At the r²SCAN level, O12 Ra1 Sc2 Se4 [P-1] shows an average Ra Bader charge of 1.75 e, an average Sc Bader charge of 2.18 e, an average Se Bader charge of 2.09 e and an average O Bader charge of -1.20 e.
According to r²SCAN, Ca2Ir3Ga9 [C2/c] has a shortest Ir–Ga bond length of 2.56 Å and a shortest Ca–Ga bond length of 3.03 Å.